Calculated properties

According to r2SCAN+D3(BJ)-ATM+SOC, CS2 in Pbcn (at 2 GPa) has a V/N of 22.2 Å³/atom.
At the SCAN level, PbBi2O6 in P-31m shows a V/N of 16.0 Å³/atom.